## F-43m HfPdSn(110) on P42/nmc ZrO2(100)
r²SCAN+rVV10 with HSE06 band edges results
valence band discontinuity ΔE_v (positive if higher in HfPdSn): 4.06 eV
conduction band discontinuity ΔE_c (positive if higher in HfPdSn): -1.06 eV

## rhombohedral BaTiO3(11-20)/tetragonal AlInP2(100) [zincblende (110)], coincidence cell 3
r²SCAN+rVV10 with HSE06 band edges results
valence band discontinuity ΔE_v (positive if higher in BaTiO3): -3.06 eV
conduction band discontinuity ΔE_c (positive if higher in BaTiO3): -1.58 eV